Simulation summary

## rhombohedral K2BaSnI6 (R3)
DFT-r2SCAN results
lowest optical phonon frequency at Γ (imaginary shown as negative): 28.22 cm⁻¹

## tetragonal AgBiOTe (P4/nmm)
DFT-PBEsol results
lowest optical phonon frequency at Γ (imaginary shown as negative): 41.39 cm⁻¹